Formula & Functional & Remark & Result \\
\hline
P-4m2 Ga2AsP(001) [zincblende (100)] on F-43m GaP(100), fit 2 & r2SCAN+rVV10 with HSE06 band edges & not checked against measurements & band offset VBM(film) − VBM(substrate) 0.33 eV; band offset CBM(film) − CBM(substrate) -0.12 eV \\
KF(100) (Fm-3m)/SrTiO₃(100) (Pm-3m) stack & r2SCAN+rVV10 with HSE06 band edges & - & band offset VBM(film) − VBM(substrate) -2.93 eV; band offset CBM(film) − CBM(substrate) 2.14 eV \\
InGaP₂(100) (P-4m2) [zincblende (110)]/AgInS₂(110) (I-42d) stack & HSE06 & not checked against measurements & band offset VBM(film) − VBM(substrate) 0.51 eV; band offset CBM(film) − CBM(substrate) 0.85 eV \\
AlN(10-10) (P6₃mc)/PbSe(100) (Fm-3m) stack & r2SCAN+rVV10 with HSE06 band edges & - & band offset VBM(film) − VBM(substrate) -2.18 eV \\
CaSe(100) (Fm-3m)/BaB₂O₄(11-20) (R3c) stack & r2SCAN+rVV10 with HSE06 band edges & - & band offset VBM(film) − VBM(substrate) 3.03 eV; band offset CBM(film) − CBM(substrate) -0.849 eV \\
LiOH(001) (P4/nmm)/LiZnN(100) (F-43m) stack & r2SCAN+rVV10 with HSE06 band edges & - & band offset VBM(film) − VBM(substrate) -3.72 eV; band offset CBM(film) − CBM(substrate) 0.572 eV \\
BaNiO₃(10-10) (P6₃/mmc)/BiGaO₃(010) (Pcca) stack & r2SCAN+rVV10 with HSE06 band edges & - & band offset VBM(film) − VBM(substrate) -0.67 eV; band offset CBM(film) − CBM(substrate) -0.42 eV \\
CdSe(110) (F-43m)/Ba₂ZrO₄(110) (I4/mmm) stack, coincidence cell 3 & r2SCAN+rVV10 with HSE06 band edges & - & band offset VBM(film) − VBM(substrate) 1.48 eV; band offset CBM(film) − CBM(substrate) -1.74 eV \\
LiF(100) (Fm-3m)/La₂O₂Se(01-11) (P-3m1) stack & r2SCAN+rVV10 with HSE06 band edges & - & band offset VBM(film) − VBM(substrate) -4.69 eV; band offset CBM(film) − CBM(substrate) 3.89 eV \\
Fm-3m BaF2(110) on Pnma Ca2Si(011) & r2SCAN+rVV10 with HSE06 band edges & - & band offset VBM(film) − VBM(substrate) -7.70 eV; band offset CBM(film) − CBM(substrate) 0.459 eV \\
P4/nmm LaSF(001) on F-43m AlP(100), fit 2 & r2SCAN+rVV10 with HSE06 band edges & - & band offset VBM(film) − VBM(substrate) -1.83 eV; band offset CBM(film) − CBM(substrate) -1.75 eV \\
As₂Te₃(100) (C2/m)/Si(111) (Fd-3m) stack, coincidence cell 3 & r2SCAN+rVV10 with HSE06 band edges & - & band offset VBM(film) − VBM(substrate) 0.156 eV; band offset CBM(film) − CBM(substrate) -0.294 eV \\
Ca₂Ta₂O₇(110) (Fd-3m)/GeTe(11-20) (R3m) stack, coincidence cell 2 & r2SCAN+rVV10 with HSE06 band edges & - & band offset VBM(film) − VBM(substrate) -2.40 eV; band offset CBM(film) − CBM(substrate) 0.610 eV \\
In₄Te₃(100) (Pnnm)/MgTe(10-10) (P6₃mc) stack & r2SCAN+rVV10 with HSE06 band edges & - & band offset VBM(film) − VBM(substrate) 1.31 eV; band offset CBM(film) − CBM(substrate) -1.34 eV \\
RuGe(100) (P2₁3)/AlF₃(01-12) (R-3c) stack & r2SCAN+rVV10 with HSE06 band edges & - & band offset VBM(film) − VBM(substrate) 8.78 eV; band offset CBM(film) − CBM(substrate) -1.42 eV \\
NdNbO₄(110) (C2/c)/BaTe(100) (Fm-3m) stack & r2SCAN+rVV10 with HSE06 band edges & 4f levels left out & band offset VBM(film) − VBM(substrate) -2.50 eV; band offset CBM(film) − CBM(substrate) 0.637 eV \\